EAM (force field) run on Ag3Cu7 in C2/m finished: unit cell volume (Z = 2) = 276.9 Å³